Calculated properties

* LiBiS$_{2}$ (lithium bismuth sulfide) in #227: HSEsol (remark: without LO-TO splitting) maximum zone-center phonon frequency (no LO-TO splitting) 269 cm-1
* Er$_{6}$Al$_{2}$Ge$_{7}$ (erbium aluminum germanide) in #12: DFT-r2SCAN compression modulus 88 GPa
* CoPa$_{2}$SnO$_{8}$ (cobalt protactinium tin oxide) in #65: r2SCAN+U V$_{zz}$ at the Co nucleus 9.12 ×10²¹ V/m², cobalt electric field gradient (EFG) asymmetry parameter 0.58, size of the Co NMR quadrupolar coupling C$_{Q}$ 92.7 MHz, highest Co NQR frequency 19.2 MHz, V$_{zz}$ at the Sn nucleus 6.27 ×10²¹ V/m², tin electric field gradient (EFG) asymmetry parameter 0.75
* Al₈Cu₄Pr in I4/mmm: DFT-r2SCAN V$_{zz}$ at the Cu nucleus -2.15 ×10²¹ V/m², copper electric field gradient (EFG) asymmetry parameter 0.68, size of the Cu NMR quadrupolar coupling C$_{Q}$ 11.4 MHz, highest Cu NQR frequency 6.14 MHz
* MgLaAgSi$_{2}$ (magnesium lanthanum silver silicide) in #119: DFT (LDA) computed E$_{gap}$ 0.00 eV
* Zn$_{2}$HgSTe$_{2}$ in #156, neutral Te vacancy (next to 3 Hg and 1 Zn), 24-atom supercell: r2SCAN+D3(BJ)-ATM+SOC computed occupied-unoccupied gap 0.163 eV
* intermetallic Cs$_{2}$K$_{2}$Cu$_{3}$Ag in #25: DFT-r2SCAN E$_{f}$ 0.31 eV per atom
* intermetallic Co$_{2}$ZnAl in #225: DFT-r2SCAN E$_{f}$ -0.20 eV per atom
* LaScCo$_{4}$B$_{4}$ (lanthanum scandium cobalt boride) in #123: DFT-r2SCAN mean atoms-in-molecules (AIM) basin volume for La 20.4 Å3, mean atoms-in-molecules (AIM) basin volume for Sc 9.4 Å3, mean atoms-in-molecules (AIM) basin volume for Co 11.2 Å3, mean atoms-in-molecules (AIM) basin volume for B 10.4 Å3
* 2D heterostructure WSSe/ZrSeS: r2SCAN+rVV10 with HSE06 band edges conduction-band edge of WSSe above that of ZrSeS 1.51 eV
* intermetallic CaPb$_{3}$ in #221, n-type carriers: HSE06 + SOC thermopower S with 1e+18 carriers/cm³ at 900 K -27 uV/K, thermopower S with 1e+19 carriers/cm³ at 900 K -28 uV/K, thermopower S with 1e+20 carriers/cm³ at 900 K -30 uV/K, thermopower S with 1e+21 carriers/cm³ at 900 K -45 uV/K
* intermetallic FeCo$_{8}$Ir$_{2}$ in #12: DFT-r2SCAN density of states at the Fermi level 0.75 per eV per atom
* bismuth orthotantalate (BiTaO$_{4}$) in #2: MPB, on r2SCAN with the gap of HSE06 smallest distance between the centers of two waveguides for 633 nm light 804 nm
* intermetallic TaNbMn$_{2}$ in #123: DFT (LDA) density of states within about 0.2 eV of the Fermi energy 0.319 states/eV per atom, average electron speed at the Fermi level 4.409 10⁵ m/s
* PbRb$_{2}$Se$_{2}$O$_{8}$ in #166: MACE-MPA-0 (machine-learned potential) stiffness matrix element C44 14.05 GPa, ν$_{VRH}$ 0.295, polycrystalline longitudinal sound velocity 3.113 km s⁻¹, S-wave velocity of the polycrystalline material 1.679 km s⁻¹, Debye characteristic temperature from elastic data 214.6 K
* coesite (silicon(IV) oxide), Al substitutional on Si, 8f lattice site located at 0.22, 0.41, 0.46: DFT-HSE06 (remark: further charges may be stable) acceptor ionization energy (0/-) 1.19 eV, (0/-) thermodynamic transition level below the conduction band edge 6.51 eV
* Pb2Ni(PO4)2 in P21/c: r2SCAN+U shear modulus 33.4 GPa, E 86.4 GPa, Poisson's ratio ν 0.29, D$_{calc}$ 6.34 g/cc, modulus of hydrostatic compression 69.1 GPa, universal elastic anisotropy (A$_{U}$) 0.19
* intermetallic LaCoAl$_{3}$ in #62: DFT-r2SCAN mean atoms-in-molecules (AIM) basin volume for La 23.2 Å3, mean atoms-in-molecules (AIM) basin volume for Co 27.6 Å3, mean atoms-in-molecules (AIM) basin volume for Al 14.0 Å3
* Pt$_{3}$AuO$_{6}$ (platinum gold oxide) in #65: DFT-r2SCAN wavelength at the reflectance minimum 520 nm, reflectance R(λ$_{dip}$) 29 %
* CaAu$_{2}$SiSe$_{2}$Te$_{2}$ in #5: DFT-r2SCAN (remark: doubtful: the cell's symmetry or starting geometry may have kept it from a lower structure) unit cell dimension a 11.06 Å, lattice parameter b 6.807 Å, lattice constant c 7.083 Å, D$_{calc}$ 6.757 g/cc, cell angle beta (conventional cell) 126.2 degrees
* Mg5CdO6 in C2/m: DFT-HSE06 high-frequency dielectric constant 3.29, index of refraction (n) 1.81, optical birefringence 0.005, sub-gap reflectivity R 0.084, α$_{el}$ 12.4 Å³ per formula unit
* thorium(IV) tungstate (ThW$_{2}$O$_{8}$) in #15, temperature: 300: DFT-PBEsol κ$_{L}$ in the highest-conductivity direction (BTE, PBEsol, 300 K) 1.08 W m-1 K-1, average lattice thermal conductivity of the isotopically pure crystal at 300 K (BTE, PBEsol) 0.90 W m-1 K-1, four-phonon scattering fraction for heat-carrying phonons at 300 K (BTE, PBEsol) 39.8 %, MFP above which phonons contribute half of κ$_{L}$ at 300 K from the Boltzmann transport equation with PBEsol 1.6 nm, phonon thermal conductivity in the a direction at 300 K from the BTE with PBEsol force constants 0.92 W m-1 K-1, κ$_{ph}$,b (300 K, PBEsol BTE) 0.77 W m-1 K-1
* MnSAt in Pmmn: DFT-HSE06 computed E$_{gap}$ 0.00 eV
* C40H28MnN2O6 in P-1: r2SCAN+rVV10 site-projected magnetic moment of Mn 4.16 μ_B